Simulation summary

formula, space group, functional, result, experiment
FrVCl3, P63/mmc, r²SCAN + spin-orbit coupling, magnetic anisotropy constant -0.062 MJ/m³; magnetic anisotropy energy -0.054 meV per magnetic atom, -
Mn2Pt5Zn, Pbam, r²SCAN + spin-orbit coupling, magnetic anisotropy constant 0.87 MJ/m³; magnetic anisotropy energy 0.32 meV per magnetic atom; magnetic anisotropy field 2.5 T; magnetic hardness parameter 1.19; bound on the energy product 154 kJ/m³; spin magnetisation 0.88 T, -
MoMnGaC, P-6m2, r²SCAN + spin-orbit coupling, magnetic anisotropy constant -0.37 MJ/m³; magnetic anisotropy energy -0.11 meV per magnetic atom, -
La2Co2Sn, C2/c, r²SCAN + spin-orbit coupling, magnetic anisotropy constant 0.19 MJ/m³, -
TaFeRh2, P4/mmm, r²SCAN + spin-orbit coupling, magnetic anisotropy constant -0.71 MJ/m³; magnetic anisotropy energy -0.25 meV per magnetic atom; spin magnetisation 0.55 T, -
Mn2RuAs, F-43m, r²SCAN + spin-orbit coupling, magnetic anisotropy constant 4.03 MJ/m³; magnetic anisotropy energy 0.70 meV per magnetic atom, -
TiMnRu2, P4/mmm, r²SCAN + spin-orbit coupling, magnetic anisotropy constant 0.80 MJ/m³; magnetic anisotropy energy 0.28 meV per magnetic atom; magnetic anisotropy field 3.0 T; magnetic hardness parameter 1.47; bound on the energy product 93 kJ/m³; spin magnetisation 0.68 T, -
Ta2FeRu5B2, P4/mbm, r²SCAN + spin-orbit coupling, magnetic anisotropy constant -0.92 MJ/m³; magnetic anisotropy energy -0.73 meV per magnetic atom, -
cubanite (CuFe2S3), Pnma, r²SCAN + spin-orbit coupling, magnetic anisotropy constant 0.45 MJ/m³; magnetic anisotropy energy 0.15 meV per magnetic atom, -
K2Cr2SnS6, C2/m, r²SCAN + spin-orbit coupling, magnetic anisotropy constant 0.027 MJ/m³; magnetic anisotropy energy 0.022 meV per magnetic atom, -
WFeRhPt, I-4m2, r²SCAN + spin-orbit coupling, magnetic anisotropy constant 7.48 MJ/m³; magnetic anisotropy energy 2.6 meV per magnetic atom; magnetic anisotropy field 35 T; magnetic hardness parameter 5.70; bound on the energy product 57 kJ/m³; spin magnetisation 0.54 T, -
Cs3MnCl5, I4/mcm, r²SCAN + spin-orbit coupling, magnetic anisotropy constant 0.0055 MJ/m³; magnetic anisotropy energy 0.010 meV per magnetic atom, -
Ni3Pt4Ga2, C2/m, r²SCAN + spin-orbit coupling, magnetic anisotropy constant 1.47 MJ/m³; magnetic anisotropy energy 0.37 meV per magnetic atom; magnetic anisotropy field 18 T; magnetic hardness parameter 6.75; spin magnetisation 0.20 T, -
Sc4Co2RuSn, R-3m, r²SCAN + spin-orbit coupling, magnetic anisotropy constant 0.14 MJ/m³; magnetic anisotropy energy 0.061 meV per magnetic atom, -
SrCrF4, C2/c, r²SCAN + spin-orbit coupling, magnetic anisotropy constant 0.71 MJ/m³; magnetic anisotropy energy 0.39 meV per magnetic atom; magnetic anisotropy field 3.4 T; magnetic hardness parameter 1.79; bound on the energy product 56 kJ/m³; spin magnetisation 0.53 T, -
Mo4Co3, P6/mmm, r²SCAN + spin-orbit coupling, magnetic anisotropy constant -3.06 MJ/m³; magnetic anisotropy energy -0.60 meV per magnetic atom; spin magnetisation 0.61 T, -
FeCo5, P-62m, r²SCAN + spin-orbit coupling, magnetic anisotropy constant -1.70 MJ/m³; magnetic anisotropy energy -0.12 meV per magnetic atom; spin magnetisation 2.06 T, -
Cs2AgCrCl6, Fm-3m, r²SCAN + spin-orbit coupling, magnetic anisotropy constant -0.0087 MJ/m³; magnetic anisotropy energy -0.014 meV per magnetic atom, -
LiVO2, C2/m, r²SCAN + spin-orbit coupling, magnetic anisotropy constant 0.28 MJ/m³; magnetic anisotropy energy 0.063 meV per magnetic atom, -
Hf6Co5Ir, Immm, r²SCAN + spin-orbit coupling, magnetic anisotropy constant 0.66 MJ/m³; magnetic anisotropy field 4.8 T; magnetic hardness parameter 2.64; bound on the energy product 24 kJ/m³; spin magnetisation 0.35 T, -
ThFe2SiC, Cmcm, r²SCAN + spin-orbit coupling, magnetic anisotropy constant 2.47 MJ/m³; magnetic anisotropy energy 0.57 meV per magnetic atom, -
AgCrHfS4, Cm, r²SCAN + spin-orbit coupling, magnetic anisotropy constant 0.016 MJ/m³; magnetic anisotropy energy 0.014 meV per magnetic atom, -
Fe4CoPt3, I4/mmm, r²SCAN + spin-orbit coupling, magnetic anisotropy constant 6.92 MJ/m³; magnetic anisotropy energy 0.92 meV per magnetic atom; magnetic anisotropy field 10 T; magnetic hardness parameter 1.75; bound on the energy product 567 kJ/m³; spin magnetisation 1.69 T, -
Mg3MnO2(BO3)2, C2/m, r²SCAN + spin-orbit coupling, magnetic anisotropy constant 0.045 MJ/m³; magnetic anisotropy energy 0.037 meV per magnetic atom; spin magnetisation 0.27 T, -
NiPt3, Pmm2, r²SCAN + spin-orbit coupling, magnetic anisotropy constant 2.02 MJ/m³; magnetic anisotropy energy 0.73 meV per magnetic atom; magnetic anisotropy field 14 T; magnetic hardness parameter 4.28; bound on the energy product 28 kJ/m³; spin magnetisation 0.37 T, -
V3Cr, R-3m, r²SCAN + spin-orbit coupling, magnetic anisotropy constant 0.24 MJ/m³; magnetic anisotropy energy 0.026 meV per magnetic atom, -
HfMnZn17, R3m, r²SCAN + spin-orbit coupling, magnetic anisotropy constant -0.11 MJ/m³; magnetic anisotropy energy -0.19 meV per magnetic atom; spin magnetisation 0.17 T, -
MgMn2AuN, P4/mmm, r²SCAN + spin-orbit coupling, magnetic anisotropy constant 2.92 MJ/m³; magnetic anisotropy energy 0.63 meV per magnetic atom, -
FePSe, Pmn21, r²SCAN + spin-orbit coupling, magnetic anisotropy constant 0.14 MJ/m³; magnetic anisotropy energy 0.039 meV per magnetic atom, -
V2Fe3Pt4, C2/m, r²SCAN + spin-orbit coupling, magnetic anisotropy constant 0.74 MJ/m³; magnetic anisotropy energy 0.12 meV per magnetic atom; magnetic anisotropy field 3.3 T; magnetic hardness parameter 1.73; bound on the energy product 62 kJ/m³; spin magnetisation 0.56 T, -
CoNi, P-6m2, r²SCAN + spin-orbit coupling, magnetic anisotropy constant 1.74 MJ/m³; magnetic anisotropy energy 0.12 meV per magnetic atom; magnetic anisotropy field 3.1 T; magnetic hardness parameter 1.04; bound on the energy product 406 kJ/m³; spin magnetisation 1.43 T, "Co0.5Ni0.5 (alloy, Fm-3m): magnetic anisotropy constant = -0.0108 MJ/m³ (293 K, K1; composition in %), saturation moment per atom = 1.14 μB"
Mn2RuGe, F-43m, r²SCAN + spin-orbit coupling, magnetic anisotropy constant 1.78 MJ/m³; magnetic anisotropy energy 0.30 meV per magnetic atom, -